## CrB4(001) deposited on B6O(0001)
r2SCAN+rVV10 with HSE06 band edges results
remark: this method failed a lab check: a barrier's change between two metals on one substrate
Schottky barrier Φn: 0.22 eV
Schottky barrier Φp: 2.58 eV

## Cr3Ga on AlP(001)
r2SCAN with HSE06 band edges results
remark: this method failed its lab check
Schottky barrier Φn: 0.74 eV
Schottky barrier Φp: 1.52 eV

## AlGaAs2(110) covered by RhPb
r2SCAN with HSE06 band edges results
remark: this method failed its lab check
Schottky barrier Φn: 0.96 eV
Schottky barrier Φp: 0.78 eV

## Ti(10-11) deposited on Te3SeO8(001)
r2SCAN+rVV10 with HSE06 band edges results
remark: this method failed a lab check: a barrier's change between two metals on one substrate
Schottky barrier Φn: 0.845 eV
Schottky barrier Φp: 3.07 eV

## Ti2C(100) deposited on Sb2Se3(100)
r2SCAN+rVV10 with HSE06 band edges results
remark: this method failed a lab check: a barrier's change between two metals on one substrate
Schottky barrier Φn: 0.65 eV
Schottky barrier Φp: 0.69 eV

## LaRh2 on CdSe(0001)
r2SCAN with HSE06 band edges results
remark: this method failed its lab check
Schottky barrier Φn: -0.37 eV
Schottky barrier Φp: 1.79 eV

## Ir on Si(001)
r2SCAN with HSE06 band edges results
remark: this method failed a lab check: a barrier's change between two nitrides or other such compounds on Si or Ge
Schottky barrier Φn: 0.618 eV
Schottky barrier Φp: 0.501 eV
lab value: Ir on Si: Schottky barrier for electrons 0.9 eV ((111) face, laterally homogeneous, image-force corrected, I/V), Schottky barrier for holes 0.25 eV ((001) face, laterally homogeneous, image-force corrected, I/V)

## Pt2Te3(0001) deposited on K2Pt(111)
r2SCAN+rVV10 with HSE06 band edges results
remark: this method failed a lab check: a barrier's change between two metals on one substrate
Schottky barrier Φn: 1.60 eV
Schottky barrier Φp: 0.23 eV

## I4/mmm NbPd3(112) on I41/amd SrCu2O2(100)
r2SCAN+rVV10 with HSE06 band edges results
remark: this method failed a lab check: a barrier's change between two metals on one substrate
Schottky barrier Φn: 0.92 eV
Schottky barrier Φp: 2.17 eV

## PrCd(111) deposited on hexagonal MoS2(0001)
r2SCAN+rVV10 with HSE06 band edges results
remark: this method failed a lab check: a barrier's change between two metals on one substrate; 4f levels left out
Schottky barrier Φn: 0.452 eV
Schottky barrier Φp: 0.994 eV

## Ge(110) covered by ZrOs
r2SCAN with HSE06 band edges results
remark: this method failed its lab check
Schottky barrier Φn: 0.31 eV
Schottky barrier Φp: 0.34 eV

## Cu(100) deposited on AgIn5Se8(001)
r2SCAN+rVV10 with HSE06 band edges results
remark: this method failed a lab check: a barrier's change between two metals on one substrate
Schottky barrier Φn: 0.24 eV
Schottky barrier Φp: 0.94 eV

## Pm-3m NdCd(110) on R-3m RbHoO2(10-14)
r2SCAN+rVV10 with HSE06 band edges results
remark: this method failed a lab check: a barrier's change between two metals on one substrate; 4f levels left out
Schottky barrier Φn: 1.33 eV
Schottky barrier Φp: 3.73 eV

## amorphous Al0.9Ta0.1O1.6/4H-SiC interface
r2SCAN with hybrid band edges results
remark: a learned potential made the glass; this method failed a lab check: barrier for electrons
electron barrier height: 1.177 eV

## Pd(111) on LiYF4(112) (scheelite structure)
r2SCAN+rVV10 with HSE06 band edges results
Schottky barrier Φn: 4.74 eV

## Si(111) covered by Rh2P
r2SCAN with HSE06 band edges results
remark: this method failed its lab check
Schottky barrier Φn: 0.48 eV
Schottky barrier Φp: 0.64 eV

## Ga2AsP(001) covered by TiAl
r2SCAN with HSE06 band edges results
remark: this method failed a lab check: a barrier's change between two contacts on one III–V crystal; this method failed a lab check: a barrier's change between two nitrides or other such compounds on Si or Ge
Schottky barrier Φn: 0.75 eV
Schottky barrier Φp: 1.06 eV

## diamond(110) covered by Mo3Os
r2SCAN with HSE06 band edges results
remark: this method failed its lab check
Schottky barrier Φn: 4.32 eV
Schottky barrier Φp: 0.98 eV

## Ir(110) deposited on Cu3VSe4(100), lattice match 3
r2SCAN+rVV10 with HSE06 band edges results
remark: this method failed a lab check: a barrier's change between two metals on one substrate
Schottky barrier Φn: 0.731 eV
Schottky barrier Φp: 0.966 eV

## Zr(0001) deposited on CaP(10-10)
r2SCAN+rVV10 with HSE06 band edges results
remark: this method failed a lab check: a barrier's change between two metals on one substrate
Schottky barrier Φn: 0.15 eV
Schottky barrier Φp: 0.87 eV

## Ta2B(001) deposited on cubic SrZrO3(100)
r2SCAN+rVV10 with HSE06 band edges results
remark: this method failed a lab check: a barrier's change between two metals on one substrate
Schottky barrier Φn: 1.38 eV
Schottky barrier Φp: 3.46 eV

## Os(0001)/GaN(11−20) (wurtzite structure)
r2SCAN+rVV10 with HSE06 band edges results
Schottky barrier Φn: 1.32 eV

## Pt(111)/InTaO4(−111) (wolframite structure)
r2SCAN+rVV10 with HSE06 band edges results
Schottky barrier Φn: 2.68 eV

## YCu5(10-10) deposited on SnO2(101), lattice match 2
r2SCAN+rVV10 with HSE06 band edges results
remark: this method failed a lab check: a barrier's change between two metals on one substrate
Schottky barrier Φn: -0.506 eV
Schottky barrier Φp: 3.36 eV